With r2SCAN, we obtain for IrNiSn₄ in P4/mmm a mean interband ε2 from 800 to 2500 nm of 28.

Calculations on As₂CaSr₂ in Ibam with r²SCAN+rVV10 yield a mean phonon frequency (Sr) of 100 cm-1, a mean phonon frequency (Ca) of 190 cm-1 and a mean phonon frequency (As) of 126 cm-1.

Calculations on In₂Mg₃Se₆ in R3 with r²SCAN+rVV10 yield a bulk modulus of 35 GPa.

With HSE06, we obtain for Ba4Ir2AuZn in P-6m2 a computed band gap of 0.00 eV.

Calculations on Nb on Ti's site in SrMg3TiN4 in I41/a with r²SCAN with HSE06 band edges yield a zero phonon line (hole capture at charge 0) of 2.89 eV, a relaxation energy (hole capture at charge 0) of 0.78 eV, a mean phonon energy (hole capture at charge 0) of 71 meV, a lower bound on the Huang Rhys factor (hole capture at charge 0) of 11.0 and an emission peak if radiative (hole capture at charge 0) of 2.11 eV.

With r2SCAN, we obtain for tetragonal CoH₅Mg₂ a bulk over shear modulus of 1.27, a longitudinal sound speed of 7.32 km/s, a transverse sound speed of 4.53 km/s, a mean sound speed of 5.00 km/s, a Debye temperature of 745 K and a minimum lattice thermal conductivity of 2.3 W/(m K).

With r²SCAN and r²SCAN+rVV10, we obtain for AlBS3 in Cmc21 a static permittivity of 8.4.

With r2SCAN, we obtain for GdMgPt in P6̄2m a shear modulus of 29 GPa and a Young's modulus of 77 GPa.

Calculations on Cd₃Cl₁₀Rb₄ in I4/mmm with r²SCAN+rVV10 yield an energy above hull of 17 meV/atom, a cohesive energy of 3.07 eV/atom and a density of 3.50 g/cm³.

With HSE06, we obtain for Ge₃Ta₄V in I4/mcm (remark: doubtful: it includes the strain energy of another functional's geometry) an energy of formation of -0.49 eV per atom.

Calculations on CuF₅Rb₂ in P4/mmm with SevenNet-l3i5 (machine-learned potential) (remark: not the ground state) yield a bulk modulus of 21 GPa.

Calculations on TlV2O5 in P21/c with r²SCAN+U yield a bulk modulus of 21 GPa.

Calculations on CaLa₂Se₄ in I4̄2d with r²SCAN+rVV10 yield an energy of formation of -2.35 eV per atom.

Calculations on F₅Fr in C2/c with r2SCAN yield a field gradient Vzz (Fr) of -11.8 ×10²¹ V/m² and a field gradient's asymmetry (Fr) of 0.73.

With r2SCAN, we obtain for SrLa2S2F4 in I4/mmm a volume of 18.1 Å³ per atom.

Calculations on Co₂CrIr in Cmcm with r²SCAN with spin–orbit coupling yield a spin magnetisation of 0.23 T.

Calculations on Ni₁₂Ta₃Ti in P4/mmm with r2SCAN yield a density of 11.32 g/cm³, an energy above competing phases of 12 meV/atom, a cohesive energy of 5.63 eV/atom and a states at Fermi level of 0.40 per eV per atom.

Calculations on Ag2GaBO4 in I-4 with HISS yield a computed band gap of 3.01 eV.

With r2SCAN, we obtain for Gd2Te4SO14 in P-1 an elastic constant (C44) of 30.1 GPa, an elastic constant (C55) of 20.7 GPa, an elastic constant (C66) of 17.7 GPa, an elastic constant (C14) of -0.9 GPa, an elastic constant (C15) of 4.1 GPa and an elastic constant (C16) of 4.6 GPa.

With r2SCAN, we obtain for BaO₆PdW in P312 a rms displacement along one axis at 0 K (Ba) of 0.040 Å, a rms displacement along one axis at 0 K (Pd) of 0.033 Å, a rms displacement along one axis at 0 K (W) of 0.030 Å and a rms displacement along one axis at 0 K (O) of 0.059 Å.

Calculations on Ag on Hg's site in Ag2HgGeS4 in Pc (in the growth that favours it most) with r²SCAN with HSE06 band edges (remark: further charges may be stable) yield a formation energy with Fermi level in mid gap of 0.08 eV.

With r²SCAN+rVV10, we obtain for I222 Ag2BaSnS4(010) on P63/m LaBr3(10-10) a work of separation of 0.29 J/m², a shortest distance across of 3.00 Å and an interface dipole of 0.06 eV.

With r²SCAN+rVV10, we obtain for the (103) facet of Ag₃GeTe₄ in I4̄2m a surface energy of 0.45 J/m².

With r2SCAN, we obtain for CdSeTeZn in Cc a powder d of 36.5 pm/V, a largest d with pump and harmonic polarised alike of 56.0 pm/V and a Miller ratio of 0.155 pm/V.

Calculations on KRbS in Pnma with r²SCAN+rVV10 yield a quadrupole coupling size (K) of 1.64 MHz, a highest NQR line (K) of 0.884 MHz, a field gradient Vzz (S) of 0.49 ×10²¹ V/m², a field gradient's asymmetry (S) of 0.05, a quadrupole coupling size (S) of 0.820 MHz and a highest NQR line (S) of 0.410 MHz.

With r2SCAN, we obtain for MnRu₂V₃ in P4/mmm a mean interband ε2 from 800 to 2500 nm of 38.

Calculations on Mo₃W in P2/m (+1.5% strain applied along the [001] axis) with r2SCAN yield a volume of 15.9 Å³ per atom.

With PBEsol, we obtain for Tl2NaIrF6 in Fm-3m an energy of formation of -1.82 eV per atom.

With PBEsol on HSE06 bands with spin–orbit coupling, we obtain for valence-band holes in orthorhombic Sb₂Se₃ a conductivity mass at 300 K (a) of 5.4 m_e, a conductivity mass at 300 K (b) of 0.87 m_e and a conductivity mass at 300 K (c) of 0.53 m_e.

Calculations on In3SnBi2 in C2/c with r²SCAN+rVV10 yield a states at the Fermi level per eV per atom of its element (In 5s) of 0.13, a states at the Fermi level per eV per atom of its element (In 5p) of 0.29, a states at the Fermi level per eV per atom of its element (Sn 5s) of 0.089, a states at the Fermi level per eV per atom of its element (Sn 5p) of 0.36, a states at the Fermi level per eV per atom of its element (Bi 6s) of 0.038 and a states at the Fermi level per eV per atom of its element (Bi 6p) of 0.48.

With r²SCAN+U, we obtain for CuAuCrO5 in Cmme an energy of formation of -1.05 eV per atom.

Calculations on CaCu₂Pd in R3m with r2SCAN yield a density of 6.085 g/cm³, a mean distance to the nearest neighbour of 2.561 Å, a lattice constant a of 4.231 Å, a lattice constant c of 14.45 Å and a mean distance from the Pd site to its 7 nearest neighbours of 2.598 Å.